Computed values

formula	space group	case	theory	remark	result
Be<sub>2</sub>SnSiAs<sub>4</sub>	I-4	Al-on-Si substitution, in the growth environment that most promotes this defect	r2SCAN with HSE06 band edges	-	formation energy with Fermi level at valence band top (charge 0) 0.44 eV; formation energy with Fermi level at valence band top (charge -1) 0.47 eV
SrMn<sub>2</sub>Cl<sub>6</sub>	P-31m	-	r2SCAN with spin–orbit coupling	-	magnetic anisotropy constant -0.16 MJ/m³; magnetic anisotropy energy -0.11 meV per magnetic atom
Fe<sub>2</sub>NiIr<sub>5</sub>	I4/mmm	-	r2SCAN	-	resistivity times mean free path along worst axis 19.1 ×10⁻¹⁶ Ω m²
Nb<sub>3</sub>VMo<sub>8</sub>	Immm	-	r2SCAN	-	colour CIELAB (L*) 81; colour CIELAB (a*) -1; colour CIELAB (b*) 0.00; colour CIELAB (C*) 1
ZnSeTe (68.75% Te)/MgSeTe (6.25% Te) heterojunction, (001) orientation, at the in-plane lattice constant of InP	-	-	HSE06 with spin–orbit coupling	-	electron barrier from the first layer into the second -0.004 eV; hole barrier from the first layer into the second 1.333 eV; computed first layer's gap 1.854 eV; computed second layer's gap 3.183 eV
Fe<sub>2</sub>AgS<sub>3</sub>	Cmce	Bi-on-S substitution (4-fold site), 1/12 substitution	r2SCAN	-	lattice constant a 11.78 Å; lattice constant b 6.691 Å; lattice constant c 12.87 Å; mean distance from the doped site to its 2 nearest neighbours 2.681 Å; change in volume per atom 16.64 %
NbNi<sub>4</sub>Pd	F-43m	-	r2SCAN	-	wavelength (dip in reflectance) 560 nm; reflectance (dip in reflectance) 59 %
C<sub>4</sub>H<sub>8</sub>N<sub>2</sub>O<sub>2</sub>S	P-1	-	r2SCAN+D4	doubtful	mean electron effective mass 3.73 electron masses